First-principles data

With OFR2, we obtain for ordered AgTe$_{0.25}$S$_{1.75}$ (P1) a conduction-band effective mass of 0.51 m₀.
Calculations on Y$_{2}$CF$_{2}$ (P$\bar{3}$m1) with DFT (r2SCAN) yield a conduction-band effective mass of 0.59 m₀.
Calculations on C$_{8}$H$_{6}$S$_{2}$ (P2$_{1}$/c) with r²SCAN+rVV10 yield a conduction-band effective mass of 3.00 m₀.
With r²SCAN+rVV10, we obtain for C$_{14}$H$_{13}$Cl$_{2}$NO$_{2}$S (P$\bar{1}$) a conduction-band effective mass of 5.10 m₀.
With DFT (r2SCAN), we obtain for K$_{3}$ScBr$_{6}$ (C2/m) (remark: doubtful) a conduction-band effective mass of 3.13 m₀.
With r²SCAN+rVV10, we obtain for LiAu2Br5 (P1) a conduction-band effective mass of 1.90 m₀.
With DFT (r2SCAN), we obtain for ordered Sr$_{0.5}$Ca$_{0.5}$RuO$_{4}$ (P$\bar{3}$m1) a conduction-band effective mass of 6.60 m₀.
Calculations on CsCm(SeO$_{4}$)$_{2}$ (P$\bar{3}$) with DFT (r2SCAN) yield a conduction-band effective mass of 0.68 m₀.
Calculations on Pb$_{2}$TiO$_{4}$ (I4/mmm) (in the unit cell of Ca$_{2}$TiO$_{4}$) with GLLB-SC (remark: doubtful) yield a conduction-band effective mass of 0.79 m₀.
With GLLB-SC, we obtain for ScAlN2 (R3m) (at 16 GPa) (remark: doubtful) a conduction-band effective mass of 1.82 m₀.
Calculations on magnesium metagermanate (MgGeO$_{3}$) (P2$_{1}$/m) (at p = 1 GPa) with rev-vdW-DF2 yield a conduction-band effective mass of 0.37 m₀.
With r²SCAN, without spin-orbit coupling, over all directions, we obtain for ordered In$_{0.5}$GaAl$_{0.5}$O$_{3}$ (Cm) a conduction-band effective mass of 0.29 m₀.
With r²SCAN+U+rVV10, we obtain for VRe2O9 (Cmc21) a conduction-band effective mass of 3.10 m₀.
With hybrid DFT (HSE06), we obtain for titanite-type CaSi$_{2}$O$_{5}$ a conduction-band effective mass of 0.45 m₀.
With DFT (r2SCAN), we obtain for TaBiO5 (C2/c) a conduction-band effective mass of 1.22 m₀.
With hybrid DFT (HSE06), we obtain for MgAg$_{2}$GeS$_{4}$ (I$\bar{4}$) a conduction-band effective mass of 0.23 m₀.
With r²SCAN+rVV10, we obtain for Ca$_{3}$GaSb$_{3}$ (Cmce) a conduction-band effective mass of 0.41 m₀.
With DFT (r2SCAN), we obtain for y-YDS a conduction-band effective mass of 0.51 m₀.
With r²SCAN+U, we obtain for NiCo(PO4)2 (P21/m) a conduction-band effective mass of 2.20 m₀.
With DFT (LDA), we obtain for CsRb2MgI5 (Immm) (remark: doubtful) a conduction-band effective mass of 0.40 m₀.
Calculations on thiourea (CH$_{4}$N$_{2}$S) phase VI (Pnma) (at p = 1.5 GPa) with rVV10 (remark: doubtful: the result may have an error that comes from the set-up or the analysis) yield a conduction-band effective mass of 1.86 m₀.
With r²SCAN+rVV10, we obtain for CuS2Br (P21/c) a conduction-band effective mass of 1.60 m₀.
Calculations on delafossite silver aluminum oxide (R$\bar{3}$m) with WC yield a conduction-band effective mass of 0.48 m₀.
With r²SCAN+rVV10, we obtain for RbAuSe (Pmma) a conduction-band effective mass of 0.33 m₀.
With DFT (r2SCAN), we obtain for LiCr2PaO8 (I-4m2) a conduction-band effective mass of 3.20 m₀.
Calculations on SrN3F (P21/m) with r²SCAN+D3(BJ) yield a conduction-band effective mass of 1.33 m₀.
Calculations on C$_{7}$H$_{9}$NO$_{2}$Se (P1) with HSE06+D3(BJ) (remark: doubtful) yield a conduction-band effective mass of 2.65 m₀.
Calculations on C$_{6}$H$_{12}$N$_{2}$S$_{2}$ (P2$_{1}$/c) with r²SCAN+rVV10 yield a conduction-band effective mass of 2.40 m₀.
With DFT (LDA), we obtain for CFN (Imm2) (remark: doubtful) a conduction-band effective mass of 0.83 m₀.
With HSE06+D3, we obtain for BiNS$_{2}$F$_{6}$ (Cmmm) ([100]–[010] shear strain: +2.25%) (remark: doubtful) a conduction-band effective mass of 1.20 m₀.
Calculations on CsV$_{2}$O$_{4}$(IO$_{3}$)$_{3}$ (Ima2) with DFT (r2SCAN) yield a conduction-band effective mass of 7.30 m₀.
With DFT (LDA), we obtain for Ba$_{2}$GaO$_{3}$Br (P4/nmm) a conduction-band effective mass of 0.33 m₀.